Calculations on NbB2 (I4_1/amd) with r2SCAN yield a Nb 4d projected DOS at the Fermi level (states/eV per Nb atom) of 0.73 and a B 2p projected DOS at the Fermi level (states/eV per B atom) of 0.12.
Calculations on NbMo (Cmmm) with r2SCAN yield a Nb 4d projected DOS at the Fermi level (states/eV per Nb atom) of 0.50 and a Mo 4d projected DOS at the Fermi level (states/eV per Mo atom) of 0.46.
With r2SCAN, we obtain for Zr5TiZn6 (Cmmm) a Zr 4d projected DOS at the Fermi level (states/eV per Zr atom) of 0.27, a Ti 3d projected DOS at the Fermi level (states/eV per Ti atom) of 0.40 and a Zn 3d projected DOS at the Fermi level (states/eV per Zn atom) of 0.004.
Calculations on Y6Ni2Ir (Immm) with r2SCAN yield an Y 4d projected DOS at the Fermi level (states/eV per Y atom) of 0.78, a Ni 3d projected DOS at the Fermi level (states/eV per Ni atom) of 0.36 and an Ir 5d projected DOS at the Fermi level (states/eV per Ir atom) of 0.19.
With r2SCAN, we obtain for CrRh2Ir (P4/mmm) a Cr 3d projected DOS at the Fermi level (states/eV per Cr atom) of 0.89, a Rh 4d projected DOS at the Fermi level (states/eV per Rh atom) of 0.77 and an Ir 5d projected DOS at the Fermi level (states/eV per Ir atom) of 0.81.
With r2SCAN, we obtain for Ti2MoGe (P4/mmm) a Ti 3d projected DOS at the Fermi level (states/eV per Ti atom) of 0.53, a Mo 4d projected DOS at the Fermi level (states/eV per Mo atom) of 0.37, a Ge 4s projected DOS at the Fermi level (states/eV per Ge atom) of 0.005 and a Ge 4p projected DOS at the Fermi level (states/eV per Ge atom) of 0.028.
Calculations on NbZn2 (P6_3/mmc) with r2SCAN yield a Nb 4d projected DOS at the Fermi level (states/eV per Nb atom) of 0.81 and a Zn 3d projected DOS at the Fermi level (states/eV per Zn atom) of 0.012.
With r2SCAN, we obtain for Mg2Pt9Cu (P4/mmm) a Pt 5d projected DOS at the Fermi level (states/eV per Pt atom) of 0.88 and a Cu 3d projected DOS at the Fermi level (states/eV per Cu atom) of 0.28.
With r2SCAN+rVV10, we obtain for In4SbAs3 (P-43m) an In 5s projected DOS at the Fermi level (states/eV per In atom) of 0.00, an In 5p projected DOS at the Fermi level (states/eV per In atom) of 0.00, a Sb 5s projected DOS at the Fermi level (states/eV per Sb atom) of 0.00, a Sb 5p projected DOS at the Fermi level (states/eV per Sb atom) of 0.004, an As 4s projected DOS at the Fermi level (states/eV per As atom) of 0.00 and an As 4p projected DOS at the Fermi level (states/eV per As atom) of 0.003.
With r2SCAN, we obtain for Ba2Ag3ZnSn4 (P-4m2) a Ba 5d projected DOS at the Fermi level (states/eV per Ba atom) of 0.42, an Ag 4d projected DOS at the Fermi level (states/eV per Ag atom) of 0.083, a Zn 3d projected DOS at the Fermi level (states/eV per Zn atom) of 0.011, a Sn 5s projected DOS at the Fermi level (states/eV per Sn atom) of 0.049 and a Sn 5p projected DOS at the Fermi level (states/eV per Sn atom) of 0.59.
With r2SCAN, we obtain for Pd8TeSe2 (C2/m) a Pd 4d projected DOS at the Fermi level (states/eV per Pd atom) of 0.43, a Te 5s projected DOS at the Fermi level (states/eV per Te atom) of 0.093, a Te 5p projected DOS at the Fermi level (states/eV per Te atom) of 0.47 and a Se 4p projected DOS at the Fermi level (states/eV per Se atom) of 0.58.
With r2SCAN, we obtain for CaPdCu4 (F-43m) a Ca 3d projected DOS at the Fermi level (states/eV per Ca atom) of 0.21, a Pd 4d projected DOS at the Fermi level (states/eV per Pd atom) of 0.15 and a Cu 3d projected DOS at the Fermi level (states/eV per Cu atom) of 0.068.